Q: What does r2SCAN meta-GGA give for GaCr3HfSe8 (R3m) (at 300 K)?
A: The lattice thermal conductivity is 6.5 W/(m K), the isotopically pure lattice thermal conductivity is 6.6 W/(m K), the lattice thermal conductivity in 100 nm grains is 2.8 W/(m K), the lattice thermal diffusivity is 3.8 mm²/s, the isochoric heat capacity is 1.72 MJ/(m³ K) and the heat capacity weighted anharmonic linewidth percent of frequency is 0.72.

Q: What does r2SCAN meta-GGA give for trigonal Ba5Pt2O9 (P321, #150) (300 K)?
A: The lattice thermal conductivity (a) is 1.5 W/(m K), the lattice thermal conductivity (b) is 1.5 W/(m K) and the lattice thermal conductivity (c) is 2.2 W/(m K).

Task: estimate the r2SCAN meta-GGA result for orthorhombic CoCr2SeS3 (Imm2, #44) (600 K).
Answer: lattice thermal conductivity 8.1 W/(m K), isotopically pure lattice thermal conductivity 8.1 W/(m K), lattice thermal conductivity in 100 nm grains 4.3 W/(m K), lattice thermal diffusivity 3.6 mm²/s, isochoric heat capacity 2.23 MJ/(m³ K) and heat capacity weighted anharmonic linewidth percent of frequency 1.3

Task: estimate the r2SCAN+rVV10 result for SnBSe3 (P1) (at 300 K).
Answer: lattice thermal conductivity 1.1 W/(m K), isotopically pure lattice thermal conductivity 1.1 W/(m K), lattice thermal conductivity in 100 nm grains 0.78 W/(m K), lattice thermal diffusivity 0.75 mm²/s, isochoric heat capacity 1.47 MJ/(m³ K) and heat capacity weighted anharmonic linewidth percent of frequency 2.8